{"formula": "GaTi₃C₂ MAX phase", "case": "dilute-limit Cr incorporation", "xc": "DFT (PBEsol)", "solution energy of Cr on the Ti site [eV]": -0.34, "heat of solution of chromium on the titanium sublattice at the solubility limit [eV]": -0.07, "volume change per Cr atom substituting for Ti [Å³]": -5.4}